- tetragonal SrCu$_{6}$Si$_{2}$ (P4/mmm): DFT (r2SCAN) bulk elastic modulus 107 GPa
- orthorhombic Sc$_{5}$As$_{4}$Te (Immm): r2SCAN+rVV10 bulk elastic modulus 89 GPa
- YNiAu (C2/m): DFT (r2SCAN) bulk elastic modulus 111 GPa
- monoclinic AuAsO$_{2}$ (P2$_{1}$/m): DFT (r2SCAN) (remark: doubtful: it relaxed to a cell whose proportions differ from the given one's by over 8%) bulk elastic modulus 26 GPa
- tetragonal TiTaNiAu (P4mm): DFT (r2SCAN) bulk elastic modulus 190 GPa
- orthorhombic Y$_{4}$N$_{2}$S$_{3}$ (Pnnm): DFT (r2SCAN) bulk elastic modulus 75 GPa
- orthorhombic KPtAg (Imma): r2SCAN+rVV10 bulk elastic modulus 79 GPa
- orthorhombic Zr$_{3}$Mn$_{4}$Si$_{4}$ (Immm): DFT (r2SCAN) bulk elastic modulus 124 GPa
- Zn2CdTe3 (Cmc21): DFT-PBEsol bulk elastic modulus 47 GPa
- Zr2Ni3Al5 (Cmc21): DFT (r2SCAN) bulk elastic modulus 137 GPa
- Y2IrPdAl4 (Amm2): DFT (r2SCAN) bulk elastic modulus 97 GPa
- ZrPdIn5 (P4/mmm): hybrid DFT (HSE06) bulk elastic modulus 82 GPa